{"formula": "BiO2", "sg": "P42/mnm", "xc": "PET-OMat-S (machine-learned potential)", "volume of the conventional unit cell [Å³]": 95.95, "number of atoms in the cell": 6}
{"formula": "FeH", "sg": "Fm-3m", "xc": "r2SCAN meta-GGA", "volume of the conventional unit cell (Z = 4) [Å³]": 54.40}
{"formula": "NbNi2Al5", "sg": "I4/mmm", "xc": "HSE06 hybrid DFT", "volume of the conventional unit cell (Z = 2) [Å³]": 221.0}
{"formula": "CuOsO3", "sg": "R-3c", "xc": "r2SCAN+U", "volume of the conventional unit cell (hexagonal axes, 30 atoms) [Å³]": 310.5, "volume per atom [Å³]": 10.35}
{"formula": "In", "sg": "Fm-3m", "xc": "DFT (PBEsol)", "volume of the conventional unit cell (4 atoms) [Å³]": 102.2}
{"formula": "B1 SrTe", "xc": "DFT (PBE)", "volume of the conventional unit cell [Å³]": 303.3, "number of formula units Z": 4, "volume per atom [Å³]": 37.91}
{"formula": "NbTaIr6", "sg": "P-6m2", "xc": "r2SCAN meta-GGA", "volume of the conventional unit cell [Å³]": 119.0, "number of formula units Z": 1}
{"formula": "AuSnBi2", "sg": "Pmmn", "xc": "PET-OMat-S (machine-learned potential)", "volume of the conventional unit cell (Z = 2) [Å³]": 242.7}
{"formula": "Ba2CeRuO6", "sg": "Fm-3m", "xc": "DFT (PBEsol)", "volume of the conventional unit cell (Z = 4) [Å³]": 585.5}
{"formula": "ordered SrAg4Zn0.5Hg0.5", "sg": "P-6m2", "xc": "BLYP", "volume of the conventional unit cell (12 atoms) [Å³]": 289.9}
{"formula": "In4SiS4", "sg": "Cc", "xc": "DFT (PBEsol)", "volume of the conventional unit cell [Å³]": 878.5, "number of formula units Z": 4, "volume per atom [Å³]": 24.40}
{"formula": "MgGeP2", "sg": "I-42d", "xc": "r2SCAN+rVV10", "volume of the conventional unit cell (16 atoms) [Å³]": 349.8, "volume per atom [Å³]": 21.86}